Calculated properties

According to r2SCAN+U, Nb2TiO6 (P42/mnm) has a net magnetization of 0.00 μB/atom.
At the r2SCAN+rVV10 level, RuCs3Cl7 (P4/mbm) shows a net magnetization of 0.00 μB/atom.
At the HSE06 hybrid DFT level, SnSrSiO5 (C2/c) shows a net magnetization of 0.00 μB/atom.
According to r2SCAN meta-GGA, Rb5EuMo4O16 (P2/m) has a net magnetization of 0.23 μB/atom.
According to r2SCAN+U, InNiKF6 (P-31c) has a net magnetization of 0.22 μB/atom.
At the r2SCAN+rVV10 level, AgRb4Cl6 (P4/mnc) shows a net magnetization of 0.00 μB/atom.
At the r2SCAN meta-GGA level, Mn2Pu (R-3m) shows a net magnetization of 0.83 μB/atom.
At the r2SCAN+rVV10 level, OsK2Br4Cl2 (C2/m) shows a net magnetization of 0.00 μB/atom.
According to r2SCAN meta-GGA, eta-carbide-type Fe3Mo3N has a net magnetization of 1.21 μB/atom.
According to r2SCAN+U, NiMgP4O12 (C2/c) has a net magnetization of 0.00 μB/atom.
According to r2SCAN+rVV10, ordered IrSb1.5As1.5 (R-3) has a net magnetization of 0.00 μB/atom.
According to HSE06 hybrid DFT, ordered InAs0.5P0.5 (Pna21) has a net magnetization of 0.00 μB/atom.
According to r2SCAN+rVV10, ordered NiSeBr0.5Cl0.5 (Pmm2) has a net magnetization of 0.00 μB/atom.
According to r2SCAN meta-GGA, K2Rh3S4 (Fmmm) has a net magnetization of 0.00 μB/atom.
At the r2SCAN meta-GGA level, Fe2Mn3Pt2Ni (Pmm2) (+3% biaxial strain in the (001) plane) shows a net magnetization of 2.17 μB/atom.
At the r2SCAN meta-GGA level, HfMnCo2 (P4/mmm) shows a net magnetization of 1.27 μB/atom.
Experiment gives Co (fcc, Fm-3m) a saturation moment per atom of 1.7 μB (bulk phase value). At the r2SCAN meta-GGA level, dhcp Co shows a net magnetization of 1.78 μB/atom.
At the r2SCAN meta-GGA level, GdGa3O6 (R3) (-2.4% uniaxial strain along [0001]) shows a net magnetization of 0.70 μB/atom.
According to PBEsol+SOC, Mn2Sc (Fd-3m) (lattice fixed to that of ScOs2) has a net magnetization of 0.36 μB/atom.
At the r2SCAN meta-GGA level, TiGa2MgO6 (P63mc) shows a net magnetization of 0.00 μB/atom.
According to r2SCAN meta-GGA, Zn2Ni9La (P4/mbm) has a net magnetization of 0.38 μB/atom.
According to r2SCAN+U, CrMnBaO6 (Pc) has a net magnetization of 0.00 μB/atom.
According to r2SCAN meta-GGA, Ga2Co6Hf3 (Im-3m) has a net magnetization of 0.55 μB/atom.
At the r2SCAN meta-GGA level, Sr5In2Al3Sn (P-6m2) shows a net magnetization of 0.00 μB/atom.
According to r2SCAN meta-GGA, Ir2MnZr (P4/mmm) has a net magnetization of 0.00 μB/atom.
According to r2SCAN meta-GGA, Ni7Re3 (C2/m) has a net magnetization of 0.00 μB/atom.
At the r2SCAN-L level, NiCaO2 (P4/mmm) (remark: doubtful) shows a net magnetization of 0.10 μB/atom.
According to r2SCAN+U, GeVO4 (Cmmm) has a net magnetization of 0.00 μB/atom.
According to r2SCAN meta-GGA, Ru2GdCe2 (C2/c) has a net magnetization of 0.00 μB/atom.
At the r2SCAN meta-GGA level, NiZn2Cu3Na3O6 (P31m) shows a net magnetization of 0.13 μB/atom.
At the BEEF-vdW level, Fe2Pt5Ni (I4/mmm) shows a net magnetization of 1.15 μB/atom.
At the r2SCAN meta-GGA level, IrBi2 (P21/c) shows a net magnetization of 0.00 μB/atom.